First-principles data

We ran PBEsol on AgNiPt$_{4}$ (space group P4/mmm) and found that its magnetic moment is 1.40 μB/formula unit.

We ran r2SCAN+rVV10 on K$_{4}$Bi$_{2}$Si$_{2}$O$_{13}$C$_{2}$ (space group R$\bar{3}$m) and found that its total moment μ$_{tot}$ is 0.00 μB per formula unit.

We ran r2SCAN on PtCo$_{7}$ (space group Fm$\bar{3}$m) and found that its magnetic moment is 13.81 μB/formula unit.

When Zn3RuSe8 (space group R-3) is calculated with r2SCAN, the total spin moment is 0.00 μB per formula unit.

When Sb$_{2}$CrO$_{2}$Se$_{3}$ (space group I4/mmm) is calculated with HISS (remark: other calculations of this phase find no net moment), the total spin moment is 2.74 μB/formula unit.

When Si3As4S12 (space group P23) is calculated with r2SCAN, the net moment is 0.00 μB/formula unit.

When CoBr$_{2}$ (space group P$\bar{3}$m1) is calculated with BEEF-vdW (remark: in its own antiferromagnetic order), the net magnetisation per formula unit is 0.00 μ_B.

We ran r2SCAN on chalcopyrite CuBS$_{2}$ and found that its total magnetic moment is 0.00 μB per formula unit.

We ran optB86b-vdW on CuBiO$_{2}$ (space group P2$_{1}$/m) and found that its magnetic moment is 0.00 μB per formula unit.

When GaTlO$_{3}$ (space group P6$_{3}$/mmc) is calculated with r2SCAN, the net magnetic moment is 0.00 μB/formula unit.

When karrooite (Ti$_{2}$MgO$_{5}$) is calculated with PBEsol, the total magnetic moment per formula unit is 0.00 μB.

We ran PBEsol on UB$_{2}$C (space group R$\bar{3}$m) (remark: other calculations of this phase find no net moment) and found that its total spin moment is 1.55 μB per formula unit.